DFT results

* cubic AlF3, +1% biaxial strain in the (001) plane: HSE06@PBE theoretical bandgap 9.92 eV; vs lab value: unstrained AlF3 (R-3c): band gap 11.0 eV (approximate value)
* HfCu4Al8 (#139): r2SCAN meta-GGA ρ 5.76 g cm⁻³, signed distance to the hull of all other phases (positive above) 41 meV atom⁻¹, atomisation energy per atom 4.15 eV per atom, total DOS at the Fermi energy 0.27 per eV per atom
* SrBe2N2 (#140): DFT (PBE) ΔHf -1.04 eV per atom
* ThOsSi (P4/nmm): r2SCAN meta-GGA volume 20.8 Å3/atom
* BeB2 (P6/mmm): r2SCAN meta-GGA total magnetic moment per atom 0.00 μB/atom
* Li7TaO6 (#146): HSE06 hybrid DFT theoretical bandgap 6.13 eV
* TiWC (#119): PET-OMAD-S (machine-learned potential) wavenumber of the lowest-lying optical phonon at the Brillouin zone centre (negative if imaginary) 114.5 cm⁻¹
* CsNaSn2Se5 (#9): HSE06 hybrid DFT theoretical bandgap 1.67 eV